DFT-r2SCAN gives the lanthanum nickel antimonide La8Ni2Sb5 (space group I-4) a calculated density of 6.61 g/cc, a crystal binding energy relative to isolated atoms of 4.61 eV atom⁻¹ and a DOS at the Fermi level of 0.87 per eV per atom.

DFT-r2SCAN gives the Hf-Tc-Ga compound HfTc7Ga (space group Fmm2) (no spin) a calculated density of 11.62 g/cc, a crystal binding energy relative to isolated atoms of 5.98 eV atom⁻¹ and a DOS at the Fermi level of 0.942 per eV per atom.

DFT-PBE gives gamma-CuBe (wavelength: 800, thickness: 10) a lowest plasma energy ħω_p over all polarisations of 9.38 eV, a transparency bandwidth above the lowest plasmon energy of 0.00 eV, a power reflection coefficient at 800 nm of 97 %, a LSPR quality factor −ε′/ε″ (λ = 800 nm) of 10.77, a L* colour parameter of 97 and a redness (a*) of -8.

r2SCAN+rVV10 with independent particles and HSE06's gap, at long wavelengths predicts that cesium dibromochloride (CsBr2Cl) (space group Pmc21) has a zero-frequency birefringence at the independent-particle level of 0.708 and a long-wavelength refractive index (IPA) of 2.04.

r2SCAN+rVV10 predicts that S1 Sb2 Se2 (space group P21/m) has a calculated density of 5.33 g/cc and a crystal binding energy relative to isolated atoms of 3.10 eV atom⁻¹.

DFT-r2SCAN gives Al1 As2 N1 Sb2 (space group I-4m2) (on the lattice of In2AlNAs2) a near-Fermi-level density of states (DOS, window half-width ≈ 0.2 eV) of 0.330 states/eV per atom.

DFT-r2SCAN gives WMoSi4 (space group Cmmm) a lowest optical phonon frequency at Γ (imaginary shown as negative) of 185.8 1/cm.

DFT-PBEsol predicts that Be1 Se1 Te1 Zn1 (space group R3m) has an elastic constant C33 of 126.2 GPa, an elastic constant C44 of 29.78 GPa, a ν (Hill average) of 0.269, a longitudinal sound velocity vl (polycrystalline) of 4.535 km/s, an aggregate shear-wave velocity VS of 2.549 km/s and a ΘD (elastic) of 300.4 K.

DFT-PBE predicts that the magnesium manganese boride MgMnB4 (space group Cmmm) has a formation enthalpy of -0.27 eV atom⁻¹.

DFT-r2SCAN gives the titanium palladium germanide TiPdGe (space group P21/m) a formation enthalpy of -0.73 eV atom⁻¹.

DFT-r2SCAN predicts that the cesium lithium silver chloride Cs2LiAgCl4 (space group I-42d) has a calculated density of 3.71 g/cc, an E_hull (compound itself excluded from the hull) of 34 meV atom⁻¹ and a crystal binding energy relative to isolated atoms of 3.17 eV atom⁻¹.

In experiments on unstrained ZnSe (F-43m), the band gap is 2.7 eV (bulk). DFT-r2SCAN gives zinc selenide (ZnSe) (-2.4% uniaxial strain along [001], other dimensions held) a calculated bandgap energy of 1.91 eV.